Calculated properties

Crystal; Symmetry; Case; Theory; Remark; Result
TlPu(AsO4)2; C2/m; -; r2SCAN shifted to the HSE06 gap; -; "refractive index at 589 nm in a direction 49° from the a axis 2.04; refractive index for 589 nm light polarised at an angle of 24° to the b-axis 2.13; n(589 nm) at 39° from c 2.31"
BiNbO4; I41/a; -; DFT (r2SCAN); -; splitting of the top two valence bands 0.00 eV
Pt2Ni3Cu5; P-6m2; substitutional Au on the Pt site (Au_{Pt}), 16.7% Au doping; DFT (r2SCAN); -; maximum spin magnetic moment on a single atom 0.437 Bohr magnetons
δ-GeS2; -; substitutional O on the S site (O_{S}), 32g (0.03, 0.01, 0.88), in the defect's most favourable growth limit; r2SCAN+rVV10 with HSE06 band edges; further charges may be stable; "E_f(q = +1, EF = E_VBM) 0.47 eV; E_f(q = 0, EF = E_VBM) 0.52 eV"